First-principles data

crystal; space group; theory; result
Li4CoAlO6; C2; r2SCAN+U; average volume per atom 8.1 Å³ per atom
POF; P41212; HSEsol; calculated smallest direct gap 3.689 eV
La2YIr9; R-3m; r²SCAN; formation enthalpy -0.57 eV per atom
hexagonal CdS(11-20) with a Ba2ZrS4(001) overlayer; -; r2SCAN+rVV10; "work of separation 0.89 J m⁻²; shortest film–substrate distance 2.63 Å; interfacial dipole shift -2.09 eV"